{"formula": "monoclinic TiW₄", "sg": "C2/m", "case": "(201̄) surface", "xc": "DFT-r2SCAN", "work function φ [eV]": 4.3}